## ordered Hf₁.₅Ti₀.₅Rh in P4mm
DFT-PBEsol results
min. optical phonon freq. at Γ (imag. as negative): 65.14 cm^-1

## FeAu₂In in Pmmm
BEEF-vdW results
near-Fermi-level density of states (DOS, window half-width ≈ 0.4 eV): 0.603 states/eV per atom
max. atomic spin moment m_s: 2.590 Bohr magnetons

## La₇Y in Fm3̄m
DFT-r2SCAN results
incompressibility: 25 GPa

## Zn4BeS5 in I-4m2, F on S's site, site 2c at 0 0.5 0.25
r2SCAN with HSE06 band edges results
emission FWHM at room temperature for hole capture in charge state -1: 0.50 eV

## W2IrPt in Pmm2
RPA@r2SCAN results
heat of formation: -0.29 eV/atom

## DyP in Fm-3m, holes
r2SCAN with spin–orbit coupling results
remark: The undoped crystal's own electrons and holes change the coefficient by 10 μV/K or more up to 10²⁰ per cm³ at 300 K, up to 10²¹ at 600 K and up to 10²¹ at 900 K, and the second set's often at heavier doping and lower temperature too. Those values, of which some even have their sign reversed, hang on the overlap, and on giving electrons and holes the same relaxation time. r2SCAN can close a real gap. In the DFT code and without spin-orbit coupling, HSE06 gives these bands no gap
S (600 K, doping 1e+18 cm⁻³): -9 μV/K
S (600 K, doping 1e+19 cm⁻³): -8 μV/K
S (600 K, doping 1e+20 cm⁻³): -6 μV/K
S (600 K, doping 1e+21 cm⁻³): 21 μV/K

## Ti3Fe3Ir3In2Ga in Imm2
DFT-PBEsol results
heat of formation: -0.46 eV/atom

## ordered Fe₃Si₀.₅Ge₀.₅ in Pm3̄, (1+1) SL
DFT-PBEsol results
V/N: 11.3 Å³/atom

## orthorhombic perovskite PrInO₃, V_Pr center, under the most favorable growth conditions for the defect
r2SCAN with HSE06 band edges results
defect formation energy E^f for a mid-gap Fermi level: 2.61 eV

## Sr₂LaTa₃O₁₁ in Immm
DFT-HSE06 results
calculated smallest valence-to-conduction band separation at the same k-point: 4.68 eV
calculated band gap with SOC: 4.51 eV
calculated smallest direct gap including spin–orbit coupling (SOC): 4.57 eV

## RbMgCl3·6H2O in C2/c
DFT-r2SCAN results
r²SCAN energy gap without spin-orbit interaction: 5.84 eV

## NbWMn₂ in P4/mmm, P4/mmm-ordered, unlike-pair fraction 33%
DFT-PBEsol results
V/N: 13.4 Å³/atom

## FrAg₃S₂ in P3̄m1
r2SCAN+SOC results
harmonic mean of the directional hole effective masses: 0.637 m_0

## C₂₂H₃₄N₂Ni₂O₂₀ in P1̄
r2SCAN+rVV10 shifted to the HSE06 gap results
E_onset (direct absorption, α = 1/μm): 4.58 eV
calculated onset energy in excess of the band gap E_g: 0.08 eV
E_onset (direct absorption, α = 10/μm): 5.60 eV
α_direct at λ = 589 nm: 0.00 per μm
ideal solar cell efficiency for a 0.5 μm thick absorber with direct absorption only: 0.0 %

## ScSi₂ in P6/mmm, in the YSi₂ lattice
DFT-PBEsol results
min. optical phonon freq. at Γ (imag. as negative): 65.60 cm^-1

## marcasite-type RuTe2 in Pnnm, at 300 K
DFT-r2SCAN results
frequency at 50% cumulative lattice thermal conductivity: 78 cm^-1
frequency at 90% cumulative lattice thermal conductivity: 148 cm^-1